Computed values

r²SCAN gives Ba3Pt7Sn2 (space group R-3m) a hyperbolic window width of 0.00 eV and a ⟨ε_2^inter⟩ (800–2500 nm) of 39.

r²SCAN gives the La-Mg-Ni compound LaMg4Ni2 (space group Cmmm) a hyperbolic window width of 0.00 eV and a ⟨ε_2^inter⟩ (800–2500 nm) of 44.

r²SCAN predicts that the Mn-Ni-Al compound MnNi9Al2 (space group P4/mmm) has a hyperbolic window width of 0.00 eV and a ⟨ε_2^inter⟩ (800–2500 nm) of 44.

r²SCAN gives the Mg-Pt-In compound Mg3Pt4In4 (space group Immm) a hyperbolic window width of 0.00 eV and a ⟨ε_2^inter⟩ (800–2500 nm) of 55.